When a neutral Se vacancy defect (next to 3 Pb and 3 Sn) in Pb3Sn3S4Se2 (No. 156) (36 atoms/cell) is calculated with r2SCAN, the average outward relaxation of the first-neighbor shell around the defect is -0.200 Å. We ran r2SCAN on a neutral Ag vacancy defect in Pd5Ag2Te (No. 107) (32 atoms/cell) and found that its average outward relaxation of the first-neighbor shell around the defect is -0.037 Å and its maximum host-atom displacement is 0.235 Å. We ran r2SCAN on a neutral Te vacancy defect in Ti3Te (No. 223) (32 atoms/cell) and found that its average outward relaxation of the first-neighbor shell around the defect is 0.033 Å and its maximum host-atom displacement is 0.067 Å. We ran r2SCAN on a neutral W vacancy in Nb6WRh (I4/mmm) (32-atom cell) and found that its average outward relaxation of the first-neighbor shell around the defect is -0.032 Å and its maximum host-atom displacement is 0.036 Å. We ran r2SCAN on a neutral Ge vacancy in Zr3Ge2SiN8 (Imm2) (28-atom cell) (remark: doubtful: the cell, or its vacuum, may be too small for this result) and found that its average outward relaxation of the first-neighbor shell around the defect is 0.542 Å and its maximum host-atom displacement is 0.751 Å. When a neutral P vacancy defect (site 4 of 4) in ordered In0.2Al0.8P0.8Sb0.2 (No. 160) (40 atoms/cell) is calculated with r2SCAN, the average outward relaxation of the first-neighbor shell around the defect is -0.365 Å and the maximum host-atom displacement is 1.288 Å. When a neutral Pd vacancy defect (site 3 of 3) in ordered LaPd2As1.5P0.5 (No. 115) (40 atoms/cell) is calculated with r2SCAN, the average outward relaxation of the first-neighbor shell around the defect is -0.087 Å and the maximum host-atom displacement is 0.202 Å. When a neutral Se vacancy (site 3 of 4) in Sn2PtS2Se4 (P3m1) (63-atom cell) is calculated with r²SCAN+rVV10, the average outward relaxation of the first-neighbor shell around the defect is -0.023 Å and the maximum host-atom displacement is 0.055 Å. We ran r2SCAN on a neutral Co vacancy defect (next to 12 Co, 3 Mo and 1 Ta) in Ta2MoCo8Ni (No. 156) (36 atoms/cell) and found that its average outward relaxation of the first-neighbor shell around the defect is 0.006 Å and its maximum host-atom displacement is 0.053 Å.